DFT results

According to PET-MAD-S 1.6 (machine-learned potential), GaAl₅N₆ in P3m1, trigonal has a volume of the conventional unit cell (12 atoms) of 126.9 Å³. According to rev-vdW-DF2, Al3B5N5As3 in P3m1 has a volume of the conventional unit cell (16 atoms) of 179.8 Å³. According to PET-OMAD-S (machine-learned potential), Ag₉Cu in P4/m, tetragonal has a volume of the conventional unit cell of 161.2 Å³, a number of atoms in the cell of 10 and a volume per atom of 16.12 Å³. At the GFN1-xTB (tight binding) level, Ti₄TaC₅ in R3̄m, rhombohedral shows a volume of the conventional unit cell (hexagonal axes, 30 atoms) of 280.5 Å³ and a volume per atom of 9.350 Å³. According to HSE06 hybrid DFT, Ba₃CaO₄ in Pm3̄m, cubic has a volume of the conventional unit cell of 157.0 Å³ and a number of formula units Z of 1. At the r2SCAN+rVV10 level, Ba2SrCa3Te6 in C2/m shows a volume of the conventional unit cell (24 atoms) of 873.1 Å³. At the r2SCAN meta-GGA level, KAgNaIrH₆ in F4̄3m, cubic shows a volume of the conventional unit cell (40 atoms) of 446.3 Å³. At the optB88-vdW level, ZrV₄W in F4̄3m, cubic shows a volume of the conventional unit cell (24 atoms) of 365.1 Å³. At the MS1 level, LuAu₅ in F4̄3m, cubic shows a volume of the conventional unit cell of 442.3 Å³ and a number of atoms in the cell of 24. According to DFT (PBEsol), Mg₄HgO₅ in C2/m, monoclinic has a volume of the conventional unit cell of 208.6 Å³, a number of formula units Z of 2 and a volume per atom of 10.43 Å³. At the r2SCAN+SOC level, L12 Mg₃In shows a volume of the conventional unit cell (4 atoms) of 88.83 Å³. According to r2SCAN+rVV10, Mg₂ZnAs₂ in P3m1, trigonal has a volume of the conventional unit cell (Z = 1) of 99.10 Å³.